{"compound": "tetragonal Al5Os8Re2Ta5(110) surface", "space_group": "#87", "method": "r²SCAN", "specific surface energy [J m⁻²]": 3.39}
{"compound": "tetragonal Cl6KV(301) surface", "space_group": "#82", "method": "r²SCAN+rVV10", "specific surface energy [J m⁻²]": 0.15}
{"compound": "tetragonal Au2Sn2Sr(112) surface", "space_group": "#129", "system": "AuSn-terminated, with Sr2Au2Sn2 beneath", "method": "r²SCAN", "specific surface energy [J m⁻²]": 0.60}
{"compound": "Mg2Ni2H5", "space_group": "P4/mmm", "system": "(102) surface, no spin", "method": "r²SCAN", "specific surface energy [J m⁻²]": 0.66}
{"compound": "dolomite calcium magnesium carbonate(0001) surface", "system": "terminated by a half layer of Ca, with CO3 beneath", "method": "r²SCAN", "specific surface energy [J m⁻²]": 0.90}
{"compound": "ZrMnZn4", "space_group": "F-43m", "system": "(211) surface", "method": "r²SCAN", "specific surface energy [J m⁻²]": 1.32}
{"compound": "orthorhombic Li4P4Sr3(121) surface", "space_group": "#71", "method": "r²SCAN+rVV10", "specific surface energy [J m⁻²]": 0.91}
{"compound": "monoclinic aluminum niobate(010) surface", "system": "AlNbO4-terminated, with AlNbO4 beneath", "method": "r²SCAN", "specific surface energy [J m⁻²]": 0.86}
{"compound": "tetragonal CaNi4P2(211) surface", "space_group": "#136", "system": "NM calculation", "method": "r²SCAN", "specific surface energy [J m⁻²]": 1.41}
{"compound": "tetragonal AgInMg2Se4(101) surface", "space_group": "#121", "system": "terminated by a half layer of Ag, with Se beneath", "method": "r²SCAN+rVV10", "specific surface energy [J m⁻²]": 0.62}
{"compound": "orthorhombic CaHf2N4Sc(110) surface", "space_group": "#74", "system": "9.1 Å slab", "method": "r²SCAN", "specific surface energy [J m⁻²]": 1.31}
{"compound": "orthorhombic F3FeK2O4S(100) surface", "space_group": "#60", "system": "K-terminated, with F beneath", "method": "r²SCAN+U", "specific surface energy [J m⁻²]": 0.34}
{"compound": "triclinic HfLa3LiO9Ti(-111) surface", "space_group": "#1", "method": "r²SCAN", "specific surface energy [J m⁻²]": 1.25}
{"compound": "hexagonal manganese sulfide(10-11) surface", "space_group": "#194", "method": "r²SCAN", "specific surface energy [J m⁻²]": 0.70}
{"compound": "orthorhombic Ga2SnSrZn(100) surface", "space_group": "#44", "system": "6.7 Å slab", "method": "HSE06", "remark": "doubtful: it includes the strain energy of another functional's geometry", "specific surface energy [J m⁻²]": 0.63}
{"compound": "monoclinic Ag2Ba5(001) surface", "space_group": "#15", "system": "BaAg-terminated, with Ba beneath", "method": "r²SCAN", "specific surface energy [J m⁻²]": 0.39}
{"compound": "PbIn2O5", "space_group": "Cmcm", "system": "(110) surface", "method": "r²SCAN", "specific surface energy [J m⁻²]": 0.74}
{"compound": "tetragonal CoFe2Pt(001) surface", "space_group": "#123", "method": "r²SCAN", "specific surface energy [J m⁻²]": 2.35}
{"compound": "GeTe2", "space_group": "I-42d", "system": "(101) surface", "method": "r²SCAN", "remark": "may be polar", "specific surface energy [J m⁻²]": 0.40}
{"compound": "orthorhombic molybdenum borocarbide(010) surface", "space_group": "#63", "method": "r²SCAN", "specific surface energy [J m⁻²]": 2.01}
{"compound": "monoclinic Ca7Cu8LiO16(101) surface", "space_group": "#8", "method": "r²SCAN", "specific surface energy [J m⁻²]": 1.06}
{"compound": "tetragonal MgNbO6Pt(110) surface", "space_group": "#102", "system": "terminated by 3 O, with Mg2Pt2Nb2O6 beneath", "method": "r²SCAN", "specific surface energy [J m⁻²]": 0.93}
{"compound": "hexagonal GePdPt(10-10) surface", "space_group": "#186", "system": "7.1 Å slab", "method": "r²SCAN+SOC", "remark": "doubtful: it includes the strain energy of another functional's geometry", "specific surface energy [J m⁻²]": 1.73}
{"compound": "LaAgTeS", "space_group": "R-3m", "system": "(10-14) surface, ending in AgS over LaTe", "method": "r²SCAN+rVV10", "specific surface energy [J m⁻²]": 0.46}
{"compound": "tetragonal BaCuTe2(001) surface", "space_group": "#129", "method": "r²SCAN", "specific surface energy [J m⁻²]": 0.20}
{"compound": "triclinic GeSiTe3(001) surface", "space_group": "#2", "method": "r²SCAN+rVV10", "specific surface energy [J m⁻²]": 0.11}
{"compound": "orthorhombic GaScSr2Te5(100) surface", "space_group": "#36", "system": "GaScSr2Te5-terminated, with GaScSr2Te5 beneath", "method": "r²SCAN+rVV10", "specific surface energy [J m⁻²]": 0.72}
{"compound": "kawazulite (Bi2SeTe2)", "system": "(0001) slab, Te-terminated, with Bi beneath", "method": "r²SCAN+rVV10", "specific surface energy [J m⁻²]": 0.15}
{"compound": "hexagonal Au11Ba3Pt4(21-31) surface", "space_group": "#189", "method": "r²SCAN", "specific surface energy [J m⁻²]": 1.00}
{"compound": "tetragonal K2Se4TlV(100) surface", "space_group": "#121", "system": "7.8 Å slab", "method": "PET-MAD-S 1.6 (machine-learned potential)", "specific surface energy [J m⁻²]": 0.23}
{"compound": "orthorhombic Al4BaS7(101) surface", "space_group": "#31", "method": "r²SCAN", "specific surface energy [J m⁻²]": 0.54}
{"compound": "monoclinic Si10Ta2W3(100) surface", "space_group": "#12", "system": "12.5 Å slab", "method": "r²SCAN", "specific surface energy [J m⁻²]": 2.34}